{"formula": "C20H24N2O6S2", "sg": "P-1", "xc": "HSE", "calculated lowest direct bandgap [eV]": 4.86, "bandgap calculated with spin–orbit coupling (SOC) [eV]": 4.86}
{"formula": "PtCo2", "sg": "C2/m, No. 12", "case": "(100) slab, CoPt-terminated, with 2 Co beneath", "xc": "r²SCAN", "change in distance of the outermost Pt atoms from the slab midplane on relaxation [Å]": -0.01, "change in distance of the outermost Co atoms from the slab midplane on relaxation [Å]": -0.18}
{"formula": "Cr2SeS3", "sg": "P3m1, No. 156", "case": "absolute temperature 600 K", "xc": "r2SCAN+rVV10", "upper cut-off frequency enclosing 50% of the integrated spectral thermal conductivity κ(ω) for 100 nm grains [cm-1]": 104, "upper cut-off frequency enclosing 90% of the integrated spectral thermal conductivity κ(ω) for 100 nm grains [cm-1]": 181}
{"formula": "ZnMgS2", "sg": "I-42d, No. 122", "case": "at a pressure of 2 GPa", "xc": "GGA-PBEsol", "total (electronic + ionic) dielectric constant": 7.5}
{"formula": "Ni6In2C", "sg": "P4/mmm", "case": "N substituting for C, 1 in 4", "xc": "PBEsol+DMFT", "largest lasting magnetic moment of any d shell in the paramagnetic regime [μ_B]": 0.159, "largest instantaneous d-electron local moment [μ_B]": 1.034}
{"formula": "Ba8Bi4O17", "sg": "Cm", "xc": "r²SCAN", "ρ [g/cm³]": 7.01, "energy relative to the most stable decomposition products [meV/atom]": 10, "E_coh per atom [eV/atom]": 4.72}
{"formula": "NiPd3Se6", "sg": "R3", "xc": "r²SCAN", "V/N [Å3/atom]": 19.7}
{"formula": "CaAsN", "sg": "P21/m, No. 11", "xc": "r²SCAN", "second-order elastic constant C44 [GPa]": 37.5, "second-order elastic constant C55 [GPa]": 31.7, "second-order elastic constant C66 [GPa]": 45.9, "second-order elastic constant C15 [GPa]": 11.5, "second-order elastic constant C25 [GPa]": 5.7, "second-order elastic constant C35 [GPa]": 7.1}
{"formula": "Ru2CuO6", "sg": "P321, No. 150", "case": "neutral vacant O site", "xc": "r²SCAN", "change in net magnetic moment per vacancy [μ_B]": -1.81}
{"formula": "Mn3Cs2I8", "sg": "C2/m, No. 12", "xc": "r2SCAN+U+rVV10", "energy above the hull (EAH) [meV/atom]": 70, "ρ [g/cm³]": 4.28, "formation energy per atom including spin-orbit coupling [eV/atom]": -1.077}
{"formula": "crystalline Hf3ZrC4 on amorphous ZrO2", "xc": "r²SCAN", "remark": "a learned potential made the glass", "electrode work function (WF) after interface cleavage [eV]": 3.946, "unrelaxed Wad [J/m²]": 2.062}
{"formula": "Mg2Zn3O5", "sg": "R3m", "xc": "MACE-MPA-0 (machine-learned potential)", "modulus of rigidity (Hill average) [GPa]": 44.25, "Hill-averaged Young's modulus [GPa]": 118.8, "C11 [GPa]": 191.8, "C12 [GPa]": 107.0, "C13 [GPa]": 80.20, "C33 [GPa]": 210.3}
{"formula": "K4RhIr3S8", "sg": "R-3m", "xc": "r²SCAN", "energy spacing of the two uppermost valence bands [eV]": 0.19}
{"formula": "Sc3GaO6", "sg": "Ia-3", "xc": "r²SCAN", "ρ [g/cm³]": 4.37, "energy relative to the most stable decomposition products [meV/atom]": 43, "E_coh per atom [eV/atom]": 6.55}
{"formula": "Li4CaCu3F12", "sg": "Im-3", "xc": "r²SCAN", "calculated band-gap energy [eV]": 2.40}
{"formula": "RaPuCl6", "sg": "R-3", "xc": "r2SCAN+U", "depth of the opposite-spin VBM below the overall VBM [eV]": 0.31, "CBM offset between the two spin channels [eV]": 1.06}